Task: estimate the HSE06, on the structure from r²SCAN, of the electrons alone, at long wavelengths result for SrLu2Al2O7 [Ima2].
Answer: n (HSE06) 1.739 and birefringence Δn calculated with HSE06 0.010

Q: What does HSE06, on the structure from r²SCAN, of the electrons alone give for chalcopyrite-type BeSiP2?
A: The n (HSE06) is 2.885 and the birefringence Δn calculated with HSE06 is 0.013.

Q: What does HSE06, on the structure from r²SCAN+rVV10, of the electrons alone, at long wavelengths give for KBO2 [#167]?
A: The n (HSE06) is 1.516 and the birefringence Δn calculated with HSE06 is 0.103.
Measurements on KBO2 (R-3c) find a refractive index of 1.526 (at 589 nm, middle principal value).

Q: What does HSE06, on the structure from r²SCAN, of the electrons alone give for LuNbN2 [#194]?
A: The n (HSE06) is 4.006 and the birefringence Δn calculated with HSE06 is 0.773.

Q: What does HSE06, on the structure from r²SCAN, of the electrons alone, at long wavelengths give for LuPO4 [#180]?
A: The n (HSE06) is 1.649 and the birefringence Δn calculated with HSE06 is 0.075.
In the lab, LuPO4 (I41/amd) shows a refractive index of 1.855 (at 589 nm, along c).